Calculated properties

[DFT-r2SCAN] Sc2PdGa8 (1 1 3) [P4/mmm]: work function Φ = 4.41 eV
[r2SCAN+rVV10] YMgInCl6 [P-31c]: EFG Vzz (Y) = 1.20 ×10²¹ V/m², Y quadrupolar asymmetry parameter ηQ = 0.00, EFG Vzz (Mg) = -0.109 ×10²¹ V/m², Mg quadrupolar asymmetry parameter ηQ = 0.00, absolute value of eQV_zz/h at the magnesium nucleus = 0.525 MHz, highest NQR transition frequency for Mg = 0.157 MHz
[DFT-r2SCAN] Sc2PtAlS [P4/nmm]: 3p-projected electron count per S site in the occupied bands = 4.8, sulfur 3p band centre (filled states only, Fermi level at zero) = -5.26 eV
[DFT-r2SCAN] nickel digermanide [Fm-3m]: superconducting transition temperature for μ* = 0.10 = 0.58 K, superconducting transition temperature for μ* = 0.16 = 0.00 K
[DFT-r2SCAN] Hf4FeZn3 [P4/mmm]: theoretical electronic band gap = 0.00 eV
[DFT-r2SCAN] UCo3 [R-3m]: plasma frequency ωp = 2.49 eV, rms band velocity at the Fermi level = 1.74 ×10⁵ m/s, resistivity–mean free path product (ρλ) = 17.5 ×10⁻¹⁶ Ω m², lowest plasma frequency ωp = 2.17 eV, max. plasma freq. = 3.04 eV, resistivity × MFP along the best axis = 13.2 ×10⁻¹⁶ Ω m²
[r2SCAN with HSE06 band edges] In6MoO12 [R-3], Mo vacancy (VMo), in the growth regime where the defect forms most readily: ΔEf(q = +4) with the Fermi energy at the VBM = 0.51 eV, ΔEf(q = +3) with the Fermi energy at the VBM = 1.96 eV, ΔEf(q = +1) with the Fermi energy at the VBM = 6.33 eV, ΔEf(q = -1) with the Fermi energy at the VBM = 9.83 eV, ΔEf(q = -2) with the Fermi energy at the VBM = 11.95 eV, ΔEf(q = -3) with the Fermi energy at the VBM = 14.34 eV
[r2SCAN+U] Fe5V14O32 [P1]: mean Bader charge on iron atoms = 1.75 e, mean Bader charge on vanadium atoms = 2.10 e, mean Bader charge on oxygen atoms = -1.19 e
[DFT-r2SCAN] Ca2LaSbO6 (1 0 -1) [P21/c], O-terminated, with O, O and Ca2LaSb beneath, from the bulk band edges: surface ionization potential = 5.86 eV
[DFT-HSE06] RbAlS2 [P42/m]: V/N = 39.2 A^3/atom
[DFT-r2SCAN] aluminum sulfide [I41md]: lowest ω_opt(Γ) (< 0 if imaginary) = 93.71 1/cm, average lattice thermal conductivity at room temperature = 8.280 W/mK, phonon thermal conductivity perpendicular to the c-axis at room temperature = 8.570 W/mK, κL along the c axis at room temperature = 7.700 W/mK, average lattice thermal conductivity of the isotopically pure crystal at room temperature = 8.323 W/mK
[DFT-r2SCAN] Mn3Ga2Al2 [I4/mmm]: V/N = 14.3 A^3/atom
[r2SCAN+SOC] Ag3Cu (1 1 0) [P4/mmm], 4.0-Å-thick slab: surface energy γ = 1.12 J m⁻²
[GAM] BaNiGe [Pnma]: electronic density of states near the Fermi level (within about 0.4 eV) = 0.685 states/eV per atom
[DFT-r2SCAN] zirconium monogermanide [P213]: heat of formation = -0.56 eV/atom
[r2SCAN with HSE06 band edges] chalcopyrite zinc silicon arsenide, Li substitutional on Zn (LiZn), in the growth regime where the defect forms most readily: formation energy with the Fermi level at midgap = 0.05 eV
[r2SCAN+rVV10] Ba2CaS3 [Immm]: V/N = 29.4 A^3/atom
[r2SCAN+rVV10] PtSe4 [P21/c]: real part of the dielectric function at 633 nm = 17, imaginary relative permittivity (2nk) at 633 nm = 15
[r2SCAN + spin-orbit coupling] LaCoPO [P4/nmm]: μ_orb of Co (spins ∥ a) = 0.012 μ_B
[BEEF-vdW] Rh2ZnGe [P4/mmm]: lowest ω_opt(Γ) (< 0 if imaginary) = 90.84 1/cm
[DFT-PBEsol] TiCoSi (0 1 0) [P21/m], 5.5-Å-thick slab: work function Φ = 4.56 eV
[DFT-PBEsol] In5BAs2Sb4 [P3m1]: lowest ω_opt(Γ) (< 0 if imaginary) = 18.57 1/cm
[r2SCAN + spin-orbit coupling] LaAl(BO3)2 [R-3], electron transport (remark: The electrons are so heavy that they may hop rather than move in bands, which the calculation assumes): largest ratio of power factor to scattering time at room temperature = 7.2 ×10¹⁰ W/(m K² s), largest ratio of power factor to scattering time at 600 K = 6.4 ×10¹⁰ W/(m K² s), largest ratio of power factor to scattering time at 900 K = 5.1 ×10¹⁰ W/(m K² s)
[r2SCAN+rVV10] CuInTeS [I212121]: E_above_hull = 47 meV/atom, E_coh = 3.53 eV/atom, density = 5.58 g/cc, formation energy E_f calculated with spin–orbit coupling (SOC) = -0.432 eV/atom
[r2SCAN+rVV10] film of In (101) on Al-terminated AlB2 (0001) (aluminium diboride structure): work of separation = 1.12 J m⁻², min(W_sep, 2γ_metal) = 1.03 J m⁻², contact angle (CA) = 0 degrees, equilibrium interfacial distance d0 = 2.44 Å
[DFT-PBEsol] CdVF6 [Fm-3m], ferromagnetic (111) sheets with alternating magnetization: largest on-site spin moment = 0.827 μ_B, energy difference E − EFM (reference initialized as FM) = 6.33 meV per V atom
[DFT-r2SCAN] B0.933Ir0.067As [F-43m], random mixed crystal: V/N = 14.2 A^3/atom
[DFT-r2SCAN] PdCu5 [C2/m]: Im ε_inter at ħω = 0.5 eV = 36, Im ε_inter at ħω = 0.75 eV = 31, Im ε_inter at ħω = 1 eV = 15, Im ε_inter at ħω = 1.25 eV = 12, Im ε_inter at ħω = 1.5 eV = 14, Im ε_inter at ħω = 2 eV = 13
[DFT-HSE06] BaNdMn2O5 [P4/mmm]: net spin moment = 1.33 μ_B/atom
[DFT-r2SCAN] Y4MnOS6 [P63mc]: switching energy barrier ΔE (upper limit) = 202 meV/atom, polar double-well depth (upper bound) = 202 meV/atom, ideal polarisation reversal field (upper limit) = 172 MV/cm, total-energy difference E(nonpolar reference) − E(polar) = 202 meV/atom
[r2SCAN+rVV10] Ti3O (10-11) deposited on CsBr (110), fit 2 (remark: this method failed a lab check: work of separation): work of separation = 0.528 J m⁻²
[DFT-r2SCAN] Mn5Ge [Cmmm]: heat of formation = -0.09 eV/atom